Task: estimate the DFT (LDA) result for an atomically thin sheet of BiSbSe₂Te (bilayer, one layer rotated by 180°, Se directly above Te) (remark: doubtful: it includes the strain energy of another functional's geometry).
Answer: interlayer binding energy of the bilayer 0.271 J m⁻²

Task: estimate the PBE+D3(BJ) result for an atomically thin sheet of Sc₂CdSe₄ (bilayer, one layer rotated by 180°, Se directly above Sc).
Answer: interlayer binding energy of the bilayer 0.304 J m⁻²

Task: estimate the PBEsol+D3 result for an atomically thin sheet of indium monotelluride (InTe) (double layer, interlayer rotation 180°, Te–Te eclipsed across the interface).
Answer: interlayer binding energy of the bilayer 0.170 J m⁻²

Q: What does PBE+D3(BJ) give for an atomically thin sheet of ScSbSe₂Te (untwisted bilayer, Te over deeper-lying Se)?
A: The interlayer binding energy of the bilayer is 0.421 J m⁻².

Q: What does PBE+D4 give for an atomically thin sheet of bismuth(III) selenide (Bi₂Se₃) (2L, parallel, top-layer Se over bottom-layer Bi)?
A: The interlayer binding energy of the bilayer is 0.323 J m⁻².

Q: What does PBE+D3(BJ) give for an atomically thin sheet of MoSSe (bilayer, one layer rotated by 180°, S directly above Se)?
A: The interlayer binding energy of the bilayer is 0.356 J m⁻².

Task: estimate the r2SCAN+D3(BJ) result for an atomically thin sheet of tin(IV) selenide (SnSe₂) (two stacked monolayers, same orientation, selenium above deeper-lying selenium).
Answer: interlayer binding energy of the bilayer 0.282 J m⁻²

Task: estimate the DFT (LDA) result for a sheet of SbNbC2 (two layers, parallel, Sb over Nb).
Answer: interlayer binding energy of the bilayer 0.604 J m⁻²

Q: What does MACE-MPA-0+D3(BJ) (machine-learned potential) give for an atomically thin sheet of Sb₂SeTe₂ (bilayer, parallel stacking, Te over Te)?
A: The interlayer binding energy of the bilayer is 0.498 J m⁻².

Q: What does r2SCAN+D3(BJ) give for a sheet of CdCl2 (two layers, parallel, Cl over Cd)?
A: The interlayer binding energy of the bilayer is 0.184 J m⁻².

Q: What does r2SCAN+rVV10 give for an atomically thin sheet of SbGaSe₂S (bilayer, parallel stacking, Se over Se) (remark: doubtful: it includes the strain energy of another functional's geometry)?
A: The interlayer binding energy of the bilayer is 0.267 J m⁻².